Simulation summary

compound; space group; method; result
Cs3Te2S; P31m; r2SCAN+rVV10; "unit cell volume 567.5 Å³; number of formula units Z 2"
CuCoS4; P21/c; r2SCAN meta-GGA; "unit cell volume (12 atoms) 179.8 Å³; volume per atom 14.98 Å³"
Zn2GaTaN4; I-42m; r2SCAN meta-GGA; "unit cell volume (Z = 2) 194.9 Å³; volume per atom 12.18 Å³"
HoLuS3; R32; r2SCAN+rVV10; "unit cell volume (hexagonal axes) 723.3 Å³; number of formula units Z 6; volume per atom 24.11 Å³"